Task: estimate the DFT-r2SCAN result for LaCuP2 [Fmm2].
Answer: imaginary dielectric function ε2 (interband only) at 0.5 eV 9.0, imaginary dielectric function ε2 (interband only) at 0.75 eV 7.6, imaginary dielectric function ε2 (interband only) at 1 eV 6.9, imaginary dielectric function ε2 (interband only) at 1.25 eV 11, imaginary dielectric function ε2 (interband only) at 1.5 eV 11 and imaginary dielectric function ε2 (interband only) at 2 eV 11

Task: estimate the DFT-r2SCAN result for Ta2PdPt6 [C2/m].
Answer: imaginary dielectric function ε2 (interband only) at 0.5 eV 59, imaginary dielectric function ε2 (interband only) at 0.75 eV 53, imaginary dielectric function ε2 (interband only) at 1 eV 47, imaginary dielectric function ε2 (interband only) at 1.25 eV 41, imaginary dielectric function ε2 (interband only) at 1.5 eV 38 and imaginary dielectric function ε2 (interband only) at 2 eV 29

Task: estimate the DFT-r2SCAN result for BaSc2Sn2O [P4/mmm].
Answer: imaginary dielectric function ε2 (interband only) at 0.5 eV 11, imaginary dielectric function ε2 (interband only) at 0.75 eV 9.3, imaginary dielectric function ε2 (interband only) at 1 eV 12, imaginary dielectric function ε2 (interband only) at 1.25 eV 12, imaginary dielectric function ε2 (interband only) at 1.5 eV 11 and imaginary dielectric function ε2 (interband only) at 2 eV 12

Q: What does DFT-r2SCAN give for Ca2HfTiAs4 [P2/m]?
A: The imaginary dielectric function ε2 (interband only) at 3 eV is 12 and the imaginary dielectric function ε2 (interband only) at 5 eV is 9.3.

Q: What does DFT-r2SCAN give for Mg4IrAg3 [P4/mmm]?
A: The imaginary dielectric function ε2 (interband only) at 3 eV is 7.3 and the imaginary dielectric function ε2 (interband only) at 5 eV is 3.4.

Q: What does DFT-r2SCAN give for Ir2ZnSi [Cmcm]?
A: The imaginary dielectric function ε2 (interband only) at 0.5 eV is 68, the imaginary dielectric function ε2 (interband only) at 0.75 eV is 36, the imaginary dielectric function ε2 (interband only) at 1 eV is 20, the imaginary dielectric function ε2 (interband only) at 1.25 eV is 13, the imaginary dielectric function ε2 (interband only) at 1.5 eV is 13 and the imaginary dielectric function ε2 (interband only) at 2 eV is 18.

Task: estimate the r²SCAN+rVV10 result for Ba2Sc2Ge2O [I4/mmm].
Answer: imaginary dielectric function ε2 (interband only) at 0.5 eV 17, imaginary dielectric function ε2 (interband only) at 0.75 eV 19, imaginary dielectric function ε2 (interband only) at 1 eV 14, imaginary dielectric function ε2 (interband only) at 1.25 eV 12, imaginary dielectric function ε2 (interband only) at 1.5 eV 13 and imaginary dielectric function ε2 (interband only) at 2 eV 9.8

Task: estimate the DFT-r2SCAN result for PdPtCuAu [P4mm].
Answer: imaginary dielectric function ε2 (interband only) at 3 eV 11 and imaginary dielectric function ε2 (interband only) at 5 eV 5.1

Task: estimate the DFT-r2SCAN result for Sc2TiPt3 [Immm].
Answer: imaginary dielectric function ε2 (interband only) at 0.5 eV 42, imaginary dielectric function ε2 (interband only) at 0.75 eV 38, imaginary dielectric function ε2 (interband only) at 1 eV 31, imaginary dielectric function ε2 (interband only) at 1.25 eV 31, imaginary dielectric function ε2 (interband only) at 1.5 eV 23 and imaginary dielectric function ε2 (interband only) at 2 eV 19

Q: What does DFT-r2SCAN give for Ru2GaSn [P4/mmm]?
A: The imaginary dielectric function ε2 (interband only) at 3 eV is 11 and the imaginary dielectric function ε2 (interband only) at 5 eV is 6.4.

Task: estimate the DFT-r2SCAN result for LaPdGa4 [Cmcm].
Answer: imaginary dielectric function ε2 (interband only) at 0.5 eV 89, imaginary dielectric function ε2 (interband only) at 0.75 eV 64, imaginary dielectric function ε2 (interband only) at 1 eV 46, imaginary dielectric function ε2 (interband only) at 1.25 eV 42, imaginary dielectric function ε2 (interband only) at 1.5 eV 36 and imaginary dielectric function ε2 (interband only) at 2 eV 25

Task: estimate the DFT-r2SCAN result for Ca2Ni2P [C2/c].
Answer: imaginary dielectric function ε2 (interband only) at 0.5 eV 38, imaginary dielectric function ε2 (interband only) at 0.75 eV 35, imaginary dielectric function ε2 (interband only) at 1 eV 17, imaginary dielectric function ε2 (interband only) at 1.25 eV 18, imaginary dielectric function ε2 (interband only) at 1.5 eV 15 and imaginary dielectric function ε2 (interband only) at 2 eV 15

Q: What does r²SCAN+rVV10 give for Ti3TaSe8 [R-3m]?
A: The imaginary dielectric function ε2 (interband only) at 0.5 eV is 13, the imaginary dielectric function ε2 (interband only) at 0.75 eV is 10, the imaginary dielectric function ε2 (interband only) at 1 eV is 11, the imaginary dielectric function ε2 (interband only) at 1.25 eV is 13, the imaginary dielectric function ε2 (interband only) at 1.5 eV is 18 and the imaginary dielectric function ε2 (interband only) at 2 eV is 6.2.

Task: estimate the r²SCAN+rVV10 result for Ni5SbTe2 [I4/mmm].
Answer: imaginary dielectric function ε2 (interband only) at 3 eV 6.5 and imaginary dielectric function ε2 (interband only) at 5 eV 6.9

Q: What does DFT-r2SCAN give for Pd7AgGe2 [I4/mmm]?
A: The imaginary dielectric function ε2 (interband only) at 3 eV is 12 and the imaginary dielectric function ε2 (interband only) at 5 eV is 5.1.

Q: What does DFT-r2SCAN give for SrIrSn2Ge [I4mm]?
A: The imaginary dielectric function ε2 (interband only) at 0.5 eV is 35, the imaginary dielectric function ε2 (interband only) at 0.75 eV is 29, the imaginary dielectric function ε2 (interband only) at 1 eV is 31, the imaginary dielectric function ε2 (interband only) at 1.25 eV is 39, the imaginary dielectric function ε2 (interband only) at 1.5 eV is 28 and the imaginary dielectric function ε2 (interband only) at 2 eV is 17.

Task: estimate the r²SCAN+rVV10 result for Y5Sb4Se [Immm].
Answer: imaginary dielectric function ε2 (interband only) at 3 eV 10 and imaginary dielectric function ε2 (interband only) at 5 eV 9.7

Q: What does DFT-r2SCAN give for MgPd2Zn5 [Pbam]?
A: The imaginary dielectric function ε2 (interband only) at 3 eV is 8.4 and the imaginary dielectric function ε2 (interband only) at 5 eV is 5.7.

Q: What does r²SCAN+U give for A-site-ordered perovskite LaCu3Mn4O12?
A: The imaginary dielectric function ε2 (interband only) at 3 eV is 6.2 and the imaginary dielectric function ε2 (interband only) at 5 eV is 6.1.

Q: What does DFT-r2SCAN give for Mg3Au4Al4 [Immm]?
A: The imaginary dielectric function ε2 (interband only) at 3 eV is 9.0 and the imaginary dielectric function ε2 (interband only) at 5 eV is 3.7.

Q: What does DFT-r2SCAN give for Zr4TiZn [Cmmm]?
A: The imaginary dielectric function ε2 (interband only) at 3 eV is 15 and the imaginary dielectric function ε2 (interband only) at 5 eV is 8.2.

Q: What does DFT-r2SCAN give for Y4MgS5 [I4/m]?
A: The imaginary dielectric function ε2 (interband only) at 3 eV is 1.1 and the imaginary dielectric function ε2 (interband only) at 5 eV is 3.3.

Task: estimate the DFT-r2SCAN result for BaMg3Ag [P2_1/m].
Answer: imaginary dielectric function ε2 (interband only) at 0.5 eV 90, imaginary dielectric function ε2 (interband only) at 0.75 eV 57, imaginary dielectric function ε2 (interband only) at 1 eV 41, imaginary dielectric function ε2 (interband only) at 1.25 eV 34, imaginary dielectric function ε2 (interband only) at 1.5 eV 22 and imaginary dielectric function ε2 (interband only) at 2 eV 14

Task: estimate the DFT-r2SCAN result for YPtZn3 [Cmcm].
Answer: imaginary dielectric function ε2 (interband only) at 3 eV 7.8 and imaginary dielectric function ε2 (interband only) at 5 eV 5.9

Task: estimate the DFT-r2SCAN result for CaLaMg [I4mm].
Answer: imaginary dielectric function ε2 (interband only) at 0.5 eV 64, imaginary dielectric function ε2 (interband only) at 0.75 eV 73, imaginary dielectric function ε2 (interband only) at 1 eV 40, imaginary dielectric function ε2 (interband only) at 1.25 eV 27, imaginary dielectric function ε2 (interband only) at 1.5 eV 21 and imaginary dielectric function ε2 (interband only) at 2 eV 12

Task: estimate the DFT-r2SCAN result for Ru3AlGe2 [P4/mmm].
Answer: imaginary dielectric function ε2 (interband only) at 3 eV 16 and imaginary dielectric function ε2 (interband only) at 5 eV 7.0

Q: What does DFT-r2SCAN give for CaY5Pd6 [Immm]?
A: The imaginary dielectric function ε2 (interband only) at 0.5 eV is 24, the imaginary dielectric function ε2 (interband only) at 0.75 eV is 6.8, the imaginary dielectric function ε2 (interband only) at 1 eV is 7.3, the imaginary dielectric function ε2 (interband only) at 1.25 eV is 14, the imaginary dielectric function ε2 (interband only) at 1.5 eV is 14 and the imaginary dielectric function ε2 (interband only) at 2 eV is 7.9.

Task: estimate the DFT-r2SCAN result for CaTaAs2 [R-3m].
Answer: imaginary dielectric function ε2 (interband only) at 3 eV 9.0 and imaginary dielectric function ε2 (interband only) at 5 eV 12

Q: What does DFT-r2SCAN give for ScRuAl3 [Pm-3m]?
A: The imaginary dielectric function ε2 (interband only) at 0.5 eV is 31, the imaginary dielectric function ε2 (interband only) at 0.75 eV is 17, the imaginary dielectric function ε2 (interband only) at 1 eV is 16, the imaginary dielectric function ε2 (interband only) at 1.25 eV is 16, the imaginary dielectric function ε2 (interband only) at 1.5 eV is 21 and the imaginary dielectric function ε2 (interband only) at 2 eV is 21.

Q: What does DFT-r2SCAN give for Ca4ZrTa3N8 [R-3m]?
A: The imaginary dielectric function ε2 (interband only) at 3 eV is 5.7 and the imaginary dielectric function ε2 (interband only) at 5 eV is 2.7.

Task: estimate the DFT-r2SCAN result for Ba2Ni2Zn [Immm].
Answer: imaginary dielectric function ε2 (interband only) at 0.5 eV 33, imaginary dielectric function ε2 (interband only) at 0.75 eV 25, imaginary dielectric function ε2 (interband only) at 1 eV 25, imaginary dielectric function ε2 (interband only) at 1.25 eV 22, imaginary dielectric function ε2 (interband only) at 1.5 eV 16 and imaginary dielectric function ε2 (interband only) at 2 eV 13

Task: estimate the DFT-r2SCAN result for SnTaO3 [C2].
Answer: imaginary dielectric function ε2 (interband only) at 3 eV 2.8 and imaginary dielectric function ε2 (interband only) at 5 eV 3.8